DFT results

Task: estimate the GGA-PBE result for beta-quartz GeO2.
Answer: unit cell volume (Z = 3) 151.7 Å³

Task: estimate the r2SCAN+rVV10 result for SnLu2Tl2S5 (R3m).
Answer: unit cell volume (hexagonal axes) 743.7 Å³ and number of atoms in the cell 30

Q: What does r²SCAN give for SnZnCu2S3Se (P1)?
A: The unit cell volume is 164.8 Å³, the number of atoms in the cell is 8 and the volume per atom is 20.59 Å³.

Task: estimate the GGA-PBEsol result for CsCl-type SiRu.
Answer: unit cell volume (Z = 1) 24.83 Å³

Task: estimate the PET-OMat-S+D3(BJ) (machine-learned potential) result for KNaNiF4 (Fmm2).
Answer: unit cell volume (Z = 4) 395.4 Å³

Task: estimate the GGA-PBEsol result for AlRu4Nb3 (Cmmm).
Answer: unit cell volume (Z = 2) 237.9 Å³

Q: What does r²SCAN give for Pt2Mo (Immm)?
A: The unit cell volume (Z = 2) is 90.65 Å³ and the volume per atom is 15.11 Å³.

Task: estimate the r²SCAN result for La2LiC3O9F (P-6m2).
Answer: unit cell volume 189.5 Å³ and number of atoms in the cell 16